First-principles data

Within HSE06 hybrid DFT, orthorhombic Pb₂OBrCl (space group Cmme) is found to have a computed direct band gap of 3.08 eV.